DFT results

tetragonal bismuth(III) oxychloride; vdW-DF-cx; unit cell volume 110.5 Å³; number of formula units Z 2
GaAl2N3 (I-4m2); DFT-LDA; unit cell volume 128.3 Å³; number of atoms in the cell 12
Al2PAs (P-6m2); PET-OMAD-S (machine-learned potential); cell volume V 67.88 Å³; number of formula units Z 1
ordered Hf0.5Zr0.5Si0.5Ge0.5 (Pmm2); PET-OMAD-S (machine-learned potential); unit cell volume 143.6 Å³; number of atoms in the cell 8
ScTiPt2 (Pmma); SevenNet-l3i5 (machine-learned potential); cell volume 135.6 Å³; number of formula units Z 2
KMgAuSe2 (P2/c); DFT (PBEsol); cell volume (10 atoms) 267.9 Å³
Rb2LiScF6 (Fm-3m); DFT (r2SCAN); cell volume V 574.8 Å³; number of atoms in the cell 40
Sc5TiPt6 (Immm); DFT (r2SCAN); unit-cell volume (24 atoms) 419.8 Å³; volume per atom 17.49 Å³
Li6CuB4O10 (P-1); DFT (r2SCAN); unit cell volume (Z = 3) 589.7 Å³; volume per atom 9.360 Å³
ordered H2Mg0.5Zn0.5O2 (C2/m); PBE+D4; unit cell volume (20 atoms) 160.7 Å³
VPd (P4/mmm); DFT (r2SCAN); unit cell volume (Z = 1) 27.74 Å³
Ag2Ga2GeO6 (C2/m); PET-OMAD-S (machine-learned potential); volume of the unit cell 278.6 Å³; number of formula units Z 2